Calculated properties

TM run on rock-salt ZrC in Fm-3m finished: theoretical band gap = 0.00 eV
r²SCAN run on orthorhombic Co2 In3 Sc3 in Immm finished: largest spin moment within a sphere = 1.50 μB